formula & symmetry & method & reflectance at 450 nm [%] & reflectance at 550 nm [%] & reflectance at 633 nm [%] & reflectance at 650 nm [%] \\
\hline
La2CuAg & Pmn21 & DFT-r2SCAN & 48 & 58 & 63 & 64 \\
Rh$_2$Sm$_3$ & R$\bar{3}$ & DFT-r2SCAN & 56 & 57 & 56 & 56 \\
Pd$_2$RuSc$_3$Ge$_3$ & Amm2 & DFT-r2SCAN & 46 & 46 & 50 & 50 \\
PdLa$_6$Se$_5$ & C2/m & r2SCAN+rVV10 & 26 & 20 & 29 & 37 \\
AlY$_2$Sb & Amm2 & r2SCAN+rVV10 & 42 & 37 & 38 & 38 \\
Ti$_3$Hf$_4$ & P6$_3$/m & DFT-r2SCAN & 56 & 60 & 58 & 57 \\
Pt$_3$Pd$_4$Mg & C2/m & DFT-r2SCAN & 62 & 66 & 70 & 70 \\
InCo$_2$Np$_2$ & P4/mbm & DFT-r2SCAN & 53 & 54 & 58 & 58 \\
Ba2CaReO6 & Fm-3m & DFT-r2SCAN & 17 & 13 & 12 & 11 \\
Cs3Ag2PbBr9 & P-3m1 & r2SCAN+rVV10 & 5 & 7 & 5 & 5 \\
ErSi & Cmcm & DFT-r2SCAN & 45 & 42 & 41 & 40 \\
Rh$_5$MoTi$_6$ & Cmmm & DFT-r2SCAN & 55 & 56 & 55 & 55 \\
ScMnAl5 & P4/mmm & DFT-r2SCAN & 56 & 52 & 55 & 56 \\
Ir$_3$Sr$_2$Ge & R$\bar{3}$m & DFT-r2SCAN & 60 & 65 & 68 & 67 \\
ZnPt$_6$Mo & P4/mmm & DFT-r2SCAN & 70 & 67 & 67 & 67 \\
AgPt$_6$Fe & P4/mmm & DFT-r2SCAN & 69 & 71 & 72 & 72 \\
BiPd$_6$Sb$_2$ & P$\bar{6}$2m & DFT-r2SCAN & 42 & 52 & 55 & 55 \\
CuNiSrSi$_2$ & I$\bar{4}$m2 & DFT-r2SCAN & 40 & 34 & 39 & 41 \\
Ni7AlSn2As2 & I4/mmm & DFT-r2SCAN & 58 & 62 & 63 & 64 \\
ZrBaAs$_2$ & R3m & r2SCAN+rVV10 & 32 & 28 & 37 & 40 \\
ordered Mg$_{0.5}$Zn$_{0.5}$Sn & P4/mmm & DFT-r2SCAN & 80 & 81 & 83 & 83 \\
Al$_3$Ga$_2$NiY$_3$ & P$\bar{6}$2m & DFT-r2SCAN & 49 & 51 & 52 & 52 \\
GaMn$_2$Sr$_3$O$_9$ & P$\bar{3}$m1 & r2SCAN+U & 25 & 24 & 21 & 20 \\
BaTiSe3 & P63/mmc & r2SCAN+rVV10 & 28 & 26 & 31 & 31 \\